tetragonal Ca$_{8}$InN$_{4}$ in I4/m, tetragonal was studied in DFT (r2SCAN), where its DOS at E$_{F}$ equals 0.21 per eV per atom.